Within r2SCAN+rVV10, (ZrO2)0.374(La2O3)0.07(TeO2)0.556 glass (remark: a learned potential made the glass) is found to have a phonon contribution to the entropy at 300 K of 2.71 k_B per atom and a zero-point energy (ZPE) of 63.1 meV per atom. the cerium silicide Ce5Si3 (space group P63/mcm) was studied in r2SCAN, where its energy above the convex hull equals 30 meV per atom, its crystal binding energy relative to isolated atoms equals 4.84 eV per atom, its total DOS at the Fermi energy equals 1.13 per eV per atom, its bare Sommerfeld coefficient equals 21.36 mJ/(mol K²) and its crystal density equals 5.95 g/cm3. Experiment gives Ce5Si3 (I4/mcm) a Sommerfeld coefficient of 1248 mJ/(mol K²) (low-temperature value) and a density of 6.079 g/cm³ (X-ray). CuSn with Ni substituted for 4 of the 10 Cu atoms was studied in r2SCAN, where its relative volume of formation equals -7.54 %, its formation enthalpy equals -0.150 eV/atom and its energy above competing phases equals -0.0097 eV/atom. Hf3ZrCN3 (space group Pm-3m) was studied in r2SCAN, where its minimum optical phonon frequency ω_min at the Γ point (imaginary modes negative) equals 152.3 cm^-1, its mean linear expansion coefficient α at 300 K equals 6.034 ×10⁻⁶ K⁻¹, its average Grüneisen parameter at 300 K equals 1.819, its heat capacity at constant pressure (300 K) equals 158.56 J/(mol K) and its absolute entropy at 298.15 K equals 164.80 J/(mol K). Within PBEsol+DMFT, the Pt-Ni compound PtNi4 (space group I4/m) is found to have an electronic specific heat coefficient Cel/T of 65.90 mJ/(mol K²). Within r2SCAN+rVV10, amorphous Si oxynitride with 59% N (remark: a learned potential made the glass) is found to have a phonon contribution to the entropy at 300 K of 1.34 k_B per atom and a zero-point energy (ZPE) of 109 meV per atom. Within r2SCAN, the Y-Fe-Sn compound YFe6Sn6 (space group P6/mmm) is found to have an energy above the convex hull of 71 meV per atom, a crystal binding energy relative to isolated atoms of 4.05 eV per atom, a total DOS at the Fermi energy of 0.43 per eV per atom, a bare Sommerfeld coefficient of 13.3 mJ/(mol K²), a crystal density of 8.28 g/cm3 and a heat of formation with spin-orbit effects included of -0.075 eV per atom. Within r2SCAN, the scandium hafnium palladium silicide ScHfPd4Si2 (space group Amm2) is found to have an energy above the convex hull of 44 meV per atom, a crystal binding energy relative to isolated atoms of 5.40 eV per atom, a total DOS at the Fermi energy of 0.39 per eV per atom, a bare Sommerfeld coefficient of 7.36 mJ/(mol K²), a crystal density of 9.25 g/cm3 and a heat of formation with spin-orbit effects included of -0.886 eV per atom. the uranium cobalt antimonide U3Co3Sb4 (space group I-43d) was studied in r2SCAN, where its energy above the convex hull equals 0.0 meV per atom, its crystal binding energy relative to isolated atoms equals 4.55 eV per atom, its total DOS at the Fermi energy equals 0.37 per eV per atom, its bare Sommerfeld coefficient equals 8.7 mJ/(mol K²), its crystal density equals 11.09 g/cm3 and its heat of formation with spin-orbit effects included equals -0.499 eV per atom. Within PBEsol, the Pt-Cd-Ga compound Pt2CdGa (space group P4/mmm) is found to have a minimum optical phonon frequency ω_min at the Γ point (imaginary modes negative) of 60.42 cm^-1, a mean linear expansion coefficient α at 300 K of 12.85 ×10⁻⁶ K⁻¹, an average Grüneisen parameter at 300 K of 2.671, a heat capacity at constant pressure (300 K) of 100.36 J/(mol K) and an absolute entropy at 298.15 K of 164.92 J/(mol K). Pd3In with Zn substituted for 1 of the 6 In atoms was studied in r2SCAN, where its relative volume of formation equals -8.86 %, its formation enthalpy equals -0.4812 eV/atom and its energy above competing phases equals 0.0067 eV/atom. Within r2SCAN+rVV10, the yttrium carbide YC (space group C2/m) is found to have an energy above the convex hull of 107 meV per atom, a crystal binding energy relative to isolated atoms of 6.40 eV per atom, a total DOS at the Fermi energy of 0.48 per eV per atom, a bare Sommerfeld coefficient of 2.26 mJ/(mol K²) and a crystal density of 4.68 g/cm3. ZrTaCoSi2 (space group I-4m2) was studied in PBEsol+DMFT, where its electronic specific heat coefficient Cel/T equals 27.655 mJ/(mol K²). Within r2SCAN, harmonic, Mg4ZnS5 (space group R3m) is found to have an upper bound over lower bound of the lowest forbidden phonon frequency range (DFT-r2SCAN, 1 if there is none) of 1, a zero-point energy EZP from r2SCAN phonons of 44.9 meV per atom and a lattice vibrational entropy (r2SCAN, T = 298 K) of 262 J/(mol K). Within r2SCAN, La2Pd4ZnAs3 (space group P-4m2) is found to have an energy above the convex hull of 65 meV per atom, a crystal binding energy relative to isolated atoms of 4.41 eV per atom, a total DOS at the Fermi energy of 0.46 per eV per atom, a bare Sommerfeld coefficient of 10.8 mJ/(mol K²) and a crystal density of 8.51 g/cm3. Within r2SCAN, the Ca-Ag-Zn compound CaAg5Zn2 (space group Immm) is found to have an energy above the convex hull of 76 meV per atom, a crystal binding energy relative to isolated atoms of 2.52 eV per atom, a total DOS at the Fermi energy of 0.33 per eV per atom, a bare Sommerfeld coefficient of 6.24 mJ/(mol K²) and a crystal density of 7.66 g/cm3. Within PBEsol+DMFT, the (101) surface of PdAgSn4 (space group P4/mmm) (11.4 Å film) is found to have an electronic specific heat coefficient Cel/T of 5.934 mJ/(mol K²). Within PBEsol+DMFT, the iron cobalt boride FeCo3B2 (space group Fmm2) is found to have an electronic specific heat coefficient Cel/T of 86.70 mJ/(mol K²). Within r2SCAN, Zr6ZnC4 (space group Cmcm) is found to have an energy above the convex hull of 9 meV per atom, a crystal binding energy relative to isolated atoms of 6.85 eV per atom, a total DOS at the Fermi energy of 0.39 per eV per atom, a bare Sommerfeld coefficient of 10.2 mJ/(mol K²) and a crystal density of 6.56 g/cm3. Within r2SCAN, the Sc-Ag-Zn compound ScAgZn11 (space group C2/m) is found to have an energy above the convex hull of 27 meV per atom, a crystal binding energy relative to isolated atoms of 1.92 eV per atom, a total DOS at the Fermi energy of 0.25 per eV per atom, a bare Sommerfeld coefficient of 7.7 mJ/(mol K²) and a crystal density of 7.39 g/cm3. Within r2SCAN, AgRuO3 (space group R-3) is found to have a heat capacity Cv at 50 K of 24.5 J/(mol K), a heat capacity Cv at 100 K of 47.5 J/(mol K), a heat capacity Cv at 200 K of 81.5 J/(mol K), a heat capacity Cv at 298 K of 99.5 J/(mol K), a heat capacity Cv at 600 K of 117.0 J/(mol K) and a heat capacity Cv at 1000 K of 122.0 J/(mol K). Within r2SCAN, the Ca-Mg-Cu compound CaMgCu (space group P21/c) is found to have an energy above the convex hull of 17 meV per atom, a crystal binding energy relative to isolated atoms of 2.67 eV per atom, a total DOS at the Fermi energy of 0.51 per eV per atom, a bare Sommerfeld coefficient of 3.57 mJ/(mol K²) and a crystal density of 3.08 g/cm3. the Mg-Mo-Pt compound Mg3MoPt12 (space group P4/mmm) was studied in r2SCAN, where its energy above the convex hull equals 2 meV per atom, its crystal binding energy relative to isolated atoms equals 5.49 eV per atom, its total DOS at the Fermi energy equals 0.80 per eV per atom, its bare Sommerfeld coefficient equals 30.1 mJ/(mol K²), its crystal density equals 17.17 g/cm3 and its heat of formation with spin-orbit effects included equals -0.531 eV per atom. The (10-10) face of Sc-Rh-Ga compound Sc2Rh3Ga (space group P-3m1) (3.8 Å thick) was studied in PBEsol+DMFT, where its electronic specific heat coefficient Cel/T equals 7.542 mJ/(mol K²). Within r2SCAN, the tungsten manganese boride WMn2B4 (space group Immm) is found to have an energy above the convex hull of 37 meV per atom, a crystal binding energy relative to isolated atoms of 5.99 eV per atom, a total DOS at the Fermi energy of 0.30 per eV per atom, a bare Sommerfeld coefficient of 4.90 mJ/(mol K²), a crystal density of 9.37 g/cm3 and a heat of formation with spin-orbit effects included of -0.378 eV per atom. Ca3Ga3Ge3O14 (space group P321) was studied in r2SCAN, where its energy above the convex hull equals 97 meV per atom, its crystal binding energy relative to isolated atoms equals 5.16 eV per atom, its total DOS at the Fermi energy equals 0.32 per eV per atom, its bare Sommerfeld coefficient equals 17.5 mJ/(mol K²) and its crystal density equals 4.49 g/cm3. Within PET-MAD, harmonic, on a structure that the potential relaxed and DFT didn't, Sr2GeO3 (space group P21/c) is found to have a first phononic band gap edge ratio from a machine-learned interatomic potential (upper/lower, 1 when there is no gap) of 1.18, a MLIP zero-point energy E_ZPE of 48.8 meV per atom and a vibrational entropy at 298 K by a learned potential of 157.8 J/(mol K). Within r2SCAN+rVV10, Cs2Mg(SCN)4·2H2O (space group C2/c) is found to have a vibrational contribution to the entropy at 50 K of 82 J/(mol K), a vibrational contribution to the entropy at 100 K of 197 J/(mol K), a vibrational contribution to the entropy at 200 K of 378 J/(mol K), a vibrational contribution to the entropy at 298 K of 512 J/(mol K), a vibrational contribution to the entropy at 600 K of 788 J/(mol K) and a vibrational contribution to the entropy at 1000 K of 1014 J/(mol K). the scandium gold germanide Sc2AuGe (space group P21/m) was studied in r2SCAN, where its energy above the convex hull equals 41 meV per atom, its crystal binding energy relative to isolated atoms equals 4.70 eV per atom, its total DOS at the Fermi energy equals 0.68 per eV per atom, its bare Sommerfeld coefficient equals 6.40 mJ/(mol K²), its crystal density equals 7.48 g/cm3 and its heat of formation with spin-orbit effects included equals -0.888 eV per atom. the barium palladium silver boride Ba2Pd6AgB (space group R-3m) was studied in r2SCAN, where its energy above the convex hull equals 40 meV per atom, its crystal binding energy relative to isolated atoms equals 4.25 eV per atom, its total DOS at the Fermi energy equals 0.22 per eV per atom, its bare Sommerfeld coefficient equals 5.2 mJ/(mol K²) and its crystal density equals 8.50 g/cm3. Within PBEsol+DMFT, the copper niobium antimonide CuNb2Sb3 (space group P-4m2) (+0.75% [001] uniaxial strain) is found to have an electronic specific heat coefficient Cel/T of 10.638 mJ/(mol K²). the hafnium iron germanide HfFeGe (space group P63/mmc) was studied in PBEsol+DMFT, where its electronic specific heat coefficient Cel/T equals 11.352 mJ/(mol K²).